Computed values

r²SCAN + SOC gives cubic Rh2ZnSe4 (Fd-3m) (remark: The undoped crystal's own electrons and holes change the coefficient by 10 μV/K or more up to 10¹⁹ per cm³ at 600 K and up to 10²⁰ at 900 K, and the second set's often at heavier doping and lower temperature too. Those values, of which some even have their sign reversed, hang on the gap, and on giving electrons and holes the same relaxation time. r2SCAN usually makes a gap too narrow. HSE06 gives these bands a gap of 1.17 eV) an undoped Seebeck coefficient at 300 K in the density-of-states scattering model of -1001 μV/K, an undoped Seebeck coefficient at 600 K in the density-of-states scattering model of -504 μV/K and an undoped Seebeck coefficient at 900 K in the density-of-states scattering model of -344 μV/K.
HSE06 + SOC gives orthorhombic BaGe (barium monogermanide) (Cmcm) an undoped Seebeck coefficient at 300 K in the density-of-states scattering model of 33 μV/K, an undoped Seebeck coefficient at 600 K in the density-of-states scattering model of 45 μV/K and an undoped Seebeck coefficient at 900 K in the density-of-states scattering model of 43 μV/K.
r²SCAN + SOC predicts that monoclinic InAsTe3 (P21/m) (remark: The undoped crystal's own electrons and holes change the coefficient by 10 μV/K or more up to 10²⁰ per cm³ at 300 K, up to 10²¹ at 600 K and up to 10²¹ at 900 K, and the second set's often at heavier doping and lower temperature too. Those values, of which some even have their sign reversed, hang on the overlap, and on giving electrons and holes the same relaxation time. r2SCAN can close a real gap. HSE06 gives these bands a gap of 0.09 eV) has an undoped Seebeck coefficient at 300 K in the density-of-states scattering model of -83 μV/K, an undoped Seebeck coefficient at 600 K in the density-of-states scattering model of -52 μV/K and an undoped Seebeck coefficient at 900 K in the density-of-states scattering model of -49 μV/K.
r²SCAN + SOC gives tetragonal Ti2Y2O5Se2 (I4/mmm) (remark: The undoped crystal's own electrons and holes change the coefficient by 10 μV/K or more up to 10¹⁹ per cm³ at 600 K and up to 10²⁰ at 900 K, and the second set's often at heavier doping and lower temperature too. Those values, of which some even have their sign reversed, hang on the gap, and on giving electrons and holes the same relaxation time. r2SCAN usually makes a gap too narrow. HSE06 gives these bands a gap of 1.13 eV) an undoped Seebeck coefficient at 300 K in the density-of-states scattering model of 407 μV/K and an undoped Seebeck coefficient at 600 K in the density-of-states scattering model of 133 μV/K.
r²SCAN + SOC gives tetragonal BaU2O7 (barium diuranate) (I41/amd) (remark: The holes are so heavy that they may hop rather than move in bands, which the calculation assumes) an undoped Seebeck coefficient at 900 K in the density-of-states scattering model of 330 μV/K.
HSE06 + SOC gives orthorhombic Al2Sr3Si2 (Immm) an undoped Seebeck coefficient at 300 K in the density-of-states scattering model of -11 μV/K and an undoped Seebeck coefficient at 600 K in the density-of-states scattering model of -6 μV/K.
HSE06 + SOC predicts that monoclinic Ga2MgBa2P4 (C2/m) has an undoped Seebeck coefficient at 600 K in the density-of-states scattering model of -484 μV/K and an undoped Seebeck coefficient at 900 K in the density-of-states scattering model of -336 μV/K.
HSE06 + SOC gives monoclinic LaAs2P3 (P21/m) an undoped Seebeck coefficient at 300 K in the density-of-states scattering model of 24 μV/K, an undoped Seebeck coefficient at 600 K in the density-of-states scattering model of -44 μV/K and an undoped Seebeck coefficient at 900 K in the density-of-states scattering model of -39 μV/K.
HSE06 + SOC gives orthorhombic LaAsS (Pnma) an undoped Seebeck coefficient at 600 K in the density-of-states scattering model of -29 μV/K and an undoped Seebeck coefficient at 900 K in the density-of-states scattering model of -14 μV/K.
r²SCAN + SOC predicts that chalcopyrite silver gallium selenide (remark: The undoped crystal's own electrons and holes change the coefficient by 10 μV/K or more up to 10¹⁸ per cm³ at 900 K, and the second set's often at heavier doping and lower temperature too. Those values hang on the gap, and on giving electrons and holes the same relaxation time. r2SCAN usually makes a gap too narrow. HSE06 gives these bands a gap of 1.37 eV) has an undoped Seebeck coefficient at 600 K in the density-of-states scattering model of -667 μV/K and an undoped Seebeck coefficient at 900 K in the density-of-states scattering model of -430 μV/K.
r²SCAN + SOC predicts that InI (Cmcm) has an undoped Seebeck coefficient at 600 K in the density-of-states scattering model of -302 μV/K and an undoped Seebeck coefficient at 900 K in the density-of-states scattering model of -247 μV/K.
r²SCAN + SOC predicts that tetragonal YbCs2Cl4 (I4/mmm) (remark: The undoped crystal's own electrons and holes change the coefficient by 10 μV/K or more up to 10¹⁹ per cm³ at 300 K, up to 10²¹ at 600 K and up to 10²¹ at 900 K, and the second set's often at heavier doping and lower temperature too. Those values, of which some even have their sign reversed, hang on the gap, and on giving electrons and holes the same relaxation time. r2SCAN usually makes a gap too narrow; The holes are so heavy that they may hop rather than move in bands, which the calculation assumes) has an undoped Seebeck coefficient at 300 K in the density-of-states scattering model of -422 μV/K, an undoped Seebeck coefficient at 600 K in the density-of-states scattering model of -183 μV/K and an undoped Seebeck coefficient at 900 K in the density-of-states scattering model of -117 μV/K.
r²SCAN + SOC predicts that tetragonal Sn2PtFeNb2 (I-42d) (remark: The undoped crystal's own electrons and holes change the coefficient by 10 μV/K or more up to 10¹⁸ per cm³ at 600 K and up to 10¹⁹ at 900 K, and the second set's often at heavier doping and lower temperature too. Those values, of which some even have their sign reversed, hang on the gap, and on giving electrons and holes the same relaxation time. HSE06 gives these bands a gap of 1.08 eV) has an undoped Seebeck coefficient at 600 K in the density-of-states scattering model of -581 μV/K and an undoped Seebeck coefficient at 900 K in the density-of-states scattering model of -388 μV/K.
r²SCAN + SOC predicts that triclinic AgP15 (P-1) (remark: The undoped crystal's own electrons and holes change the coefficient by 10 μV/K or more up to 10¹⁸ per cm³ at 900 K, and the second set's often at heavier doping and lower temperature too. Those values hang on the gap, and on giving electrons and holes the same relaxation time. r2SCAN usually makes a gap too narrow. HSE06 gives these bands a gap of 1.64 eV) has an undoped Seebeck coefficient at 600 K in the density-of-states scattering model of -257 μV/K and an undoped Seebeck coefficient at 900 K in the density-of-states scattering model of -23 μV/K.
HSE06 + SOC gives monoclinic Rb2TeSe4 (C2/m) an undoped Seebeck coefficient at 900 K in the density-of-states scattering model of -704 μV/K.
HSE06 + SOC predicts that rhombohedral Au3Rb3Sb2 (R-3m) has an undoped Seebeck coefficient at 900 K in the density-of-states scattering model of -765 μV/K.
HSE06 + SOC gives monoclinic CuBiO2 (P21/m) an undoped Seebeck coefficient at 900 K in the density-of-states scattering model of -967 μV/K.
r²SCAN + SOC predicts that tetragonal Bi2Ba4O (I4mm) (remark: The undoped crystal's own electrons and holes change the coefficient by 10 μV/K or more up to 10¹⁸ per cm³ at 600 K and up to 10¹⁹ at 900 K, and the second set's often at heavier doping and lower temperature too. Those values hang on the gap, and on giving electrons and holes the same relaxation time. r2SCAN usually makes a gap too narrow. HSE06 gives these bands a gap of 0.49 eV) has an undoped Seebeck coefficient at 900 K in the density-of-states scattering model of 17 μV/K.
HSE06 + SOC predicts that monoclinic InAu2CuO6 (C2/c) has an undoped Seebeck coefficient at 900 K in the density-of-states scattering model of -728 μV/K.
HSE06 + SOC gives Sn3Se2S2 (C2/m) an undoped Seebeck coefficient at 600 K in the density-of-states scattering model of -711 μV/K and an undoped Seebeck coefficient at 900 K in the density-of-states scattering model of -500 μV/K.
r²SCAN + SOC predicts that tetragonal ZnIn2Te4 (zinc indium telluride) (P-42m) (remark: The undoped crystal's own electrons and holes change the coefficient by 10 μV/K or more up to 10¹⁸ per cm³ at 900 K, and the second set's often at heavier doping and lower temperature too. Those values hang on the gap, and on giving electrons and holes the same relaxation time. r2SCAN usually makes a gap too narrow. HSE06 gives these bands a gap of 1.23 eV) has an undoped Seebeck coefficient at 600 K in the density-of-states scattering model of -410 μV/K and an undoped Seebeck coefficient at 900 K in the density-of-states scattering model of -381 μV/K.
HSE06 + SOC gives alpha-strontium disilicide an undoped Seebeck coefficient at 300 K in the density-of-states scattering model of 173 μV/K, an undoped Seebeck coefficient at 600 K in the density-of-states scattering model of 111 μV/K and an undoped Seebeck coefficient at 900 K in the density-of-states scattering model of 89 μV/K.
r²SCAN + SOC gives 6H-ZnSe (P63mc) an undoped Seebeck coefficient at 900 K in the density-of-states scattering model of -983 μV/K.
HSE06 + SOC gives hexagonal ZnCaGe (P-6m2) an undoped Seebeck coefficient at 300 K in the density-of-states scattering model of 45 μV/K, an undoped Seebeck coefficient at 600 K in the density-of-states scattering model of 77 μV/K and an undoped Seebeck coefficient at 900 K in the density-of-states scattering model of 74 μV/K.